Simulation summary

* ScLiBr4 (P2/c): rev-vdW-DF2 total magnetic moment 0.00 μB/formula unit
* Cr2Zn5N7 (Cc): r2SCAN total magnetic moment 1.00 μB per formula unit
* In4AlN5 (I-4): r2SCAN magnetic moment 0.00 μB per formula unit
* MnRu3La2 (R-3m): PBEsol (remark: another spin order may be lower) magnetic moment per formula unit 3.00 μB
* Re2WRb4O12 (P-3): r2SCAN net magnetic moment 0.00 μB/formula unit
* Mn2RuV (P4/mmm): TM (remark: not the ground state) net moment 3.85 μB/formula unit
* Co3Fe2 (I4/mmm): HSE12 total spin moment 11.76 μB per formula unit
* Na2OHBr (P21/m): PBE magnetic moment per formula unit 0.00 μB
* Ag2NpO2(PO4)2 (C2/m): r2SCAN total spin moment 1.00 μB per formula unit
* YSbSe4 (Pnma): r2SCAN+rVV10 total spin moment 0.00 μB/formula unit
* YLuF6 (P-6): r2SCAN magnetic moment 0.00 μB/formula unit
* Cu14MnGe (P4/mmm): optB88-vdW (remark: another spin order may be lower) net magnetic moment 3.96 μB per formula unit
* C14 Co2Nb: PW91 magnetic moment 0.92 μB/formula unit
* GaSrN (P4/nmm): r2SCAN magnetic moment per formula unit 0.00 μB
* PaY2Rb2Se6 (C2/m): r2SCAN+rVV10 magnetic moment 1.00 μB per formula unit
* PbCoFeMo (F-43m): r2SCAN (remark: another spin order may be lower) total magnetic moment 3.04 μB per formula unit